When Rb<sub>3</sub>VO(CO<sub>3</sub>)(O<sub>2</sub>)<sub>2</sub> [Cm, monoclinic] is calculated with DFT (r2SCAN), the heat capacity per unit mass at constant volume and 298 K is 0.531 kJ/(kg K).